With r²SCAN, we obtain for VWIr$_{6}$ in P4/mmm, no. 123 a states at the Fermi level of 0.50 per eV per atom.
Calculations on SrP$_{5}$ in P2$_{1}$, no. 4 with HSE06 yield a theoretical least direct gap of 1.21 eV and a theoretical band gap with spin-orbit coupling of 1.09 eV.
Calculations on C4H8Cd3N6O10S2 in P21/c with r²SCAN+rVV10 yield a mean Bader basin volume (Cd) of 15.4 Å³, a mean Bader basin volume (C) of 8.8 Å³, a mean Bader basin volume (O) of 17.0 Å³, a mean Bader basin volume (N) of 13.2 Å³, a mean Bader basin volume (H) of 4.2 Å³ and a mean Bader basin volume (S) of 3.6 Å³.
Calculations on YbSc3(BO3)4 in P-1 with HSE06 yield a theoretical band gap of 4.77 eV.